1. aluminium niobate (space group I41md, No. 109): r2SCAN cell volume V (24 atoms) 247.4 Å³
2. HfZr3Se8 (hafnium zirconium selenide) (space group C222, No. 21): MACE-MPA-0 (machine-learned potential) cell volume V (24 atoms) 660.3 Å³